DFT results

a dielectric-dependent hybrid+SOC run on KTaxNb1−xO3 (x = 0.25)/Ba0.5Ca0.5Zr0.25Hf0.75O3 heterojunction, pseudomorphic on SrZr0.75Sn0.25O3(001) (remark: this method failed a lab check: barrier for electrons) finished: Ec(Ba0.5Ca0.5Zr0.25Hf0.75O3) - Ec(KTa0.25Nb0.75O3) = 2.48 eV
HSE06+SOC run on MgS1−xSex (x = 0.375)/MgS1−xSex (x = 0.1875) heterojunction, pseudomorphic on MgS0.8125Se0.1875(110) finished: Ec(MgS0.8125Se0.1875) - Ec(MgS0.625Se0.375) = -0.010 eV, Ev(MgS0.625Se0.375) - Ev(MgS0.8125Se0.1875) = 0.171 eV, calculated bandgap of MgS0.625Se0.375 = 3.940 eV, calculated bandgap of MgS0.8125Se0.1875 = 4.102 eV